First-principles data

rhombohedral copper trifluoride in R-3c, #167 / r2SCAN+rVV10 / volume of the unit cell (hexagonal axes, 24 atoms): 257.0 Å³
Cs2NaAlF6 in Fm-3m / r2SCAN / volume of the unit cell (40 atoms): 635.6 Å³ / volume per atom: 15.89 Å³
Sc3InN4 in Cmmm / PET-MAD-S 1.6 (machine-learned potential) / volume of the unit cell: 186.5 Å³ / number of formula units Z: 2
orthorhombic Mg2CdHgSSe3 in Amm2, #38 / LAK / volume of the unit cell: 442.5 Å³ / number of formula units Z: 2
SrGa4 in Fmmm / r2SCAN / volume of the unit cell: 419.1 Å³ / number of atoms in the cell: 20
WSeTe in R3m / rev-vdW-DF2 / volume of the unit cell (hexagonal axes, Z = 3): 207.2 Å³
body-centered cubic columbium / TM / volume of the unit cell (2 atoms): 35.57 Å³
triclinic Cd15Be8RuO24 in P1, #1 / r2SCANh / volume of the unit cell: 573.1 Å³ / number of atoms in the cell: 48 / volume per atom: 11.94 Å³